Calculated properties

Sr₃MgCoO₆ (space group C2/c, monoclinic) by r²SCAN+U and HSE06 => electronic permittivity 4.24, ionic permittivity 7.86, refractive index 2.06, birefringence 0.045, reflectance below the gap 0.120, electronic polarisability 17.5 Å³ per formula unit
AgTaWO₆ (space group R3, rhombohedral) by r2SCAN => electronic permittivity 5.71, ionic permittivity 53.5, refractive index 2.39, birefringence 0.095, reflectance below the gap 0.168, electronic polarisability 16.9 Å³ per formula unit
BaSrMnTe₃ (space group Cmcm, orthorhombic) by HSE06 => electronic permittivity 5.86, refractive index 2.42, birefringence 0.076, reflectance below the gap 0.172, electronic polarisability 31.5 Å³ per formula unit
Ag₂ZnSiS₄ (space group Pc, monoclinic) by HSE06 => electronic permittivity 5.42, refractive index 2.33, birefringence 0.059, reflectance below the gap 0.159, electronic polarisability 23.7 Å³ per formula unit
Al2AsP (space group I-42d) by HSE06 => electronic permittivity 7.70, refractive index 2.78, birefringence 0.000, reflectance below the gap 0.221, electronic polarisability 14.3 Å³ per formula unit
PbZr₃O₇ (space group P2₁/m, monoclinic) by r2SCAN (remark: has imaginary modes) => electronic permittivity 4.52, refractive index 2.13, birefringence 0.038, reflectance below the gap 0.130, electronic polarisability 21.0 Å³ per formula unit, highest polar longitudinal frequency 867 cm-1
Sr₂MgIrO₆ (space group I4/m, tetragonal) by r²SCAN and HSE06 => electronic permittivity 5.20, ionic permittivity 13.0, refractive index 2.28, birefringence 0.035, reflectance below the gap 0.152, electronic polarisability 17.0 Å³ per formula unit
Sr₂Ag₂TeSF₂ (space group P4mm, tetragonal) by HSE06 => electronic permittivity 5.03, refractive index 2.24, birefringence 0.259, reflectance below the gap 0.147, electronic polarisability 22.7 Å³ per formula unit